Simulation summary

Crystal; Space group; Theory; Result
Ni3Pt; #123; DFT (r2SCAN); "n(Ni 3d) per atom summed over filled states 8.8; EF-referenced center of mass of the occupied Ni 3d partial DOS -2.20 eV; n(Pt 5d) per atom summed over filled states 9.0; EF-referenced center of mass of the occupied Pt 5d partial DOS -3.88 eV"
MnNiPtAl; F-43m; DFT (r2SCAN); "n(Al 3p) per atom summed over filled states 2.6; EF-referenced center of mass of the occupied Al 3p partial DOS -4.30 eV"
Sc2FeGa; #123; DFT (r2SCAN); "n(Sc 3d) per atom summed over filled states 1.9; EF-referenced center of mass of the occupied Sc 3d partial DOS -1.55 eV; n(Fe 3d) per atom summed over filled states 6.8; EF-referenced center of mass of the occupied Fe 3d partial DOS -1.97 eV; n(Ga 4s) per atom summed over filled states 1.3; EF-referenced center of mass of the occupied Ga 4s partial DOS -6.37 eV"
Ba2CuTaS6; #164; DFT (r2SCAN); "n(Ba 5p) per atom summed over filled states 6.0; EF-referenced center of mass of the occupied Ba 5p partial DOS -12.71 eV; n(Cu 3d) per atom summed over filled states 9.4; EF-referenced center of mass of the occupied Cu 3d partial DOS -3.51 eV; n(Ta 5d) per atom summed over filled states 3.6; n(S 3p) per atom summed over filled states 4.9"
ordered Ba0.375Sr0.375Ca0.25; #71; DFT (r2SCAN); "n(Ba 5p) per atom summed over filled states 6.0; EF-referenced center of mass of the occupied Ba 5p partial DOS -14.70 eV"
Ca2Pd4ZnGe3; #115; DFT (r2SCAN); "n(Ge 4p) per atom summed over filled states 3.2; EF-referenced center of mass of the occupied Ge 4p partial DOS -3.15 eV"
C2H6FeO6; #14; r2SCAN+U+rVV10; "n(Fe 3d) per atom summed over filled states 6.2; barycentre of the filled part of the Fe 3d band referenced to the valence band edge Ev -3.14 eV; n(H 1s) per atom summed over filled states 0.5; barycentre of the filled part of the H 1s band referenced to the valence band edge Ev -8.02 eV; n(C 2p) per atom summed over filled states 2.0; barycentre of the filled part of the C 2p band referenced to the valence band edge Ev -7.76 eV"
FePdPt2O6; #65; r2SCAN+U; "n(Fe 3d) per atom summed over filled states 6.1; barycentre of the filled part of the Fe 3d band referenced to the valence band edge Ev -3.47 eV; n(Pd 4d) per atom summed over filled states 8.5; barycentre of the filled part of the Pd 4d band referenced to the valence band edge Ev -2.63 eV; n(Pt 5d) per atom summed over filled states 7.7; barycentre of the filled part of the Pt 5d band referenced to the valence band edge Ev -4.32 eV"
(H3O)I·2H2O; Cc; r2SCAN+rVV10; "n(O 2p) per atom summed over filled states 5.0; barycentre of the filled part of the O 2p band referenced to the valence band edge Ev -6.01 eV; n(H 1s) per atom summed over filled states 0.4; barycentre of the filled part of the H 1s band referenced to the valence band edge Ev -8.65 eV; n(I 5p) per atom summed over filled states 5.6; barycentre of the filled part of the I 5p band referenced to the valence band edge Ev -0.81 eV"
ZrNb3Ga2C2; #156; DFT (r2SCAN); "n(Ga 4p) per atom summed over filled states 2.1; EF-referenced center of mass of the occupied Ga 4p partial DOS -2.76 eV; n(C 2p) per atom summed over filled states 3.1; EF-referenced center of mass of the occupied C 2p partial DOS -4.40 eV"
Pb3Bi2Se6; #166; r2SCAN+rVV10; "n(Pb 6s) per atom summed over filled states 1.9; barycentre of the filled part of the Pb 6s band referenced to the valence band edge Ev -7.41 eV; n(Pb 6p) per atom summed over filled states 1.6; n(Bi 6s) per atom summed over filled states 2.0; barycentre of the filled part of the Bi 6s band referenced to the valence band edge Ev -10.53 eV; n(Bi 6p) per atom summed over filled states 2.3"
CaLaCuSeS2; Cmcm; DFT (r2SCAN); "n(La 5d) per atom summed over filled states 1.9; n(La 4f) per atom summed over filled states 0.2; barycentre of the filled part of the La 4f band referenced to the valence band edge Ev -1.51 eV; n(Cu 3d) per atom summed over filled states 9.7; barycentre of the filled part of the Cu 3d band referenced to the valence band edge Ev -1.74 eV; n(Se 4p) per atom summed over filled states 5.0"